## CsKPuBr$_{6}$ (cesium potassium plutonium bromide) (Cc)
r²SCAN+U results
cell volume (Z = 4): 1352 Å³

## intermetallic Pd$_{4}$Ag (R-3m)
EAM (force field) results
cell volume (hexagonal axes): 226.9 Å³
number of formula units Z: 3

## Pb$_{2}$Sb$_{2}$Te$_{5}$ (P-3m1)
r2SCAN results
cell volume (Z = 1): 318.3 Å³

## ZrCu8 (I4/mmm)
EAM (force field) results
cell volume: 222.8 Å³
number of formula units Z: 2

## ordered Ba$_{0.25}$Sr$_{0.75}$AgP$_{0.5}$As$_{0.5}$ (Cm)
PET-OMat-S (machine-learned potential) results
cell volume: 610.3 Å³
number of atoms in the cell: 24

## ε-Ag$_{3}$Sn
r2SCAN results
cell volume (Z = 2): 150.5 Å³
volume per atom: 18.81 Å³

## intermetallic AlW$_{8}$ (I4/mmm)
r2SCAN results
cell volume (18 atoms): 284.7 Å³

## La$_{2}$YAlO$_{6}$ (lanthanum yttrium aluminum oxide) (R-3)
PET-MAD-S 1.6+D3(BJ) (machine-learned potential) results
cell volume (hexagonal axes, Z = 3): 387.6 Å³

## Ba$_{2}$O$_{6}$TeZn (Fm-3m)
r2SCAN results
cell volume: 540.0 Å³
number of formula units Z: 4

## FeLi$_{2}$O$_{12}$P$_{4}$ (Pnna)
HSE06 results
cell volume: 924.2 Å³
number of formula units Z: 4
volume per atom: 12.16 Å³

## Mo3Co8Al (R3m)
PBE results
cell volume (hexagonal axes, 36 atoms): 434.0 Å³

## Sr3CaPtO6 (R-3c)
r2SCAN results
cell volume (hexagonal axes): 943.8 Å³
number of atoms in the cell: 66

## AsS$_{2}$ (C2)
r²SCAN+D3(BJ)-ATM results
cell volume: 571.0 Å³
number of atoms in the cell: 24
volume per atom: 23.79 Å³

## Ge$_{9}$O$_{16}$ (P1)
r2SCAN results
cell volume: 766.5 Å³
number of atoms in the cell: 75

## BaIr$_{2}$Si$_{2}$ (barium iridium silicide) (I4/mmm)
r2SCAN results
cell volume: 205.2 Å³
number of atoms in the cell: 10

## tetragonal Al2 Ga1 In1 N4 (P-42m)
PBE results
cell volume: 97.79 Å³
number of formula units Z: 1

## Nb6C2O3N (Cm)
PBEsol results
cell volume: 277.0 Å³
number of formula units Z: 2
volume per atom: 11.54 Å³

## intermetallic Fe$_{4}$Ni$_{5}$Zn (P4/m)
r2SCAN results
cell volume: 112.7 Å³
number of atoms in the cell: 10
volume per atom: 11.27 Å³

## C$_{6}$Mo$_{2}$Si$_{3}$V (P3m1)
PBEsol results
cell volume (Z = 1): 134.5 Å³

## C$_{2}$Lu$_{4}$SbSn (P-6m2)
HSE12s results
cell volume: 165.6 Å³
number of formula units Z: 1
volume per atom: 20.71 Å³

## CsGdCoO$_{3}$ (cesium gadolinium cobalt oxide) (Cmcm)
r²SCAN+U results
cell volume: 446.2 Å³
number of atoms in the cell: 24

## MoSnS$_{4}$ (molybdenum tin sulfide) (Cmmm)
PBEsol results
cell volume (12 atoms): 249.4 Å³
volume per atom: 20.79 Å³

## intermetallic Sr$_{2}$PtZn (R3m)
MS1 results
cell volume (hexagonal axes, 12 atoms): 400.0 Å³

## ordered Mg$_{0.75}$Zn$_{0.25}$O (P2/m)
SevenNet-0 (machine-learned potential) results
cell volume: 156.4 Å³
number of atoms in the cell: 16

## rocksalt germanium monosulfide
r²SCAN+SOC results
cell volume (Z = 4): 156.8 Å³

## Cs$_{4}$ScNp$_{3}$S$_{8}$ (cesium scandium neptunium sulfide) (R-3m)
r²SCAN+rVV10 results
cell volume (hexagonal axes): 1399 Å³
number of atoms in the cell: 48

## Ba3Ta2O3S4 (P63)
r2SCAN results
cell volume (Z = 2): 559.9 Å³

## Sr$_{2}$InS$_{4}$ (strontium indium sulfide) (P-1)
r²SCAN+rVV10 results
cell volume (Z = 4): 703.4 Å³

## V2PdAg (P4/mmm)
r²SCAN+SOC results
cell volume: 57.76 Å³
number of atoms in the cell: 4

## Cr2IrAu5 (I4/mmm)
PBEsol results
cell volume: 253.2 Å³
number of formula units Z: 2

## Ca2CdI6 (P-31m)
HSE06+D3 results
cell volume (9 atoms): 366.0 Å³
volume per atom: 40.66 Å³

## Gd$_{3}$Mn$_{2}$C$_{6}$ (gadolinium manganese carbide) (P6$_{3}$/m)
PBE+U results
cell volume (Z = 2): 291.3 Å³
volume per atom: 13.24 Å³